[r2SCAN+rVV10] CdPtCa in Pnma, no. 62: bulk modulus = 81 GPa
[r2SCAN meta-GGA] Ru5Nb2TaB2 in P4/mbm, no. 127: mean Bader basin volume (Ta) = 12.5 Å³, mean Bader basin volume (Nb) = 13.1 Å³, mean Bader basin volume (Ru) = 15.9 Å³, mean Bader basin volume (B) = 7.3 Å³
[r2SCAN meta-GGA] Rb2CsSiF7 in P4/mbm, no. 127 (remark: without LO-TO splitting): top optical phonon = 759 cm-1
[r2SCAN meta-GGA] Pt2TiSc in P4/mmm, no. 123: net moment = 0.00 μB/atom
[r2SCAN+rVV10] TiN(001)/rock salt-type TiC(001): work of separation = 1.41 J/m², work of adhesion (at most twice the metal's surface energy) = 1.41 J/m², contact angle = 102 degrees, spacing = 2.37 Å
[r2SCAN meta-GGA] RhPdSe3 in R-3, no. 148: states at the Fermi level = 0.61 per eV per atom
[r2SCAN meta-GGA] RhPdTe in Pnma, no. 62: volume = 18.2 Å³/atom
[r2SCAN+rVV10] Cd2HgZnTe4 in Pmm2: volume = 32.9 Å³/atom
[r2SCAN with hybrid band edges] Ca0.5La0.5O1.07N0.12 in contact with 4H-SiC (remark: a learned potential made the glass; this method failed a lab check: barrier for electrons): electron barrier = -0.474 eV
[r2SCAN+U] Ni5Sr6O15 in R32, no. 155: highest phonon frequency = 692 cm-1, highest longitudinal phonon frequency at gamma = 681 cm-1, mean phonon frequency = 339 cm-1, Debye temperature of the mean phonon frequency = 649 K, widest phonon gap = 49 cm-1, zero point energy = 63.0 meV/atom
[r2SCAN meta-GGA] Hf4C3Se in Cmmm, no. 65: energy of formation = -1.05 eV/atom
[rev-vdW-DF2] Cu3Ba3Si2 in R-3m, no. 166: volume = 24.3 Å³/atom
[HSE06 hybrid DFT] SrBi2Nb2O9 in Cmc21: energy of formation = -2.32 eV/atom
[r2SCAN+D3(BJ)] SnTeS4 in Pmn21, sheet, 3 layers: surface electron affinity = 5.11 eV
[GW (G₀W₀@r2SCAN)] Be4MgSSe4 in R3m, no. 160, (10-10) plane strained biaxially by +1%: calculated band gap = 3.36 eV
[r2SCAN+rVV10 shifted to the HSE06 gap] C9H10NO12Tb in P-1, no. 2: refractive index at 589 nm (at 43° from b) = 1.58, refractive index at 589 nm (at 35° from a) = 1.76, refractive index at 589 nm (at 37° from c) = 1.80
[r2SCAN meta-GGA] Sn3Y10Te3 in P-62m, no. 189: site moments (Sn) = -0.04 μB
[r2SCAN meta-GGA] LaO2H2Cl in Pnma, no. 62: volume = 13.3 Å³/atom
[r2SCAN+rVV10] TaN(10-11) [P-62m]/MgGeN2(010) (remark: this method failed a lab check: work of separation): work of separation = 2.50 J/m²
[r2SCAN meta-GGA] InPd3Er2 in P-3m1, no. 164: volume = 19.4 Å³/atom
[r2SCAN+U] RhCoSr3O6 in C2/c, no. 15: elastic constant (C11) = 180 GPa, elastic constant (C12) = 73.2 GPa, elastic constant (C13) = 82.5 GPa, elastic constant (C22) = 206 GPa, elastic constant (C23) = 69.2 GPa, elastic constant (C33) = 214 GPa
[GGA-PBEsol] ZrTl4Te4 in C2/m, no. 12, substitutional Sb on the Te site (Sb(Te)) (next to 4 Tl and 2 Zr), 1 of 12 replaced (remark: doubtful): substitution energy = 1.13 eV
[r2SCAN meta-GGA] cubic antiperovskite AlLa3N: density of states within about 0.2 eV of the Fermi level = 0.468 states/eV per atom
[r2SCAN meta-GGA] Y3BS6 in Cmc21, no. 36: field gradient Vzz (B) = -0.114 ×10²¹ V/m², field gradient's asymmetry (B) = 0.87, quadrupole coupling size (B) = 0.112 MHz, highest NQR line (B) = 0.062 MHz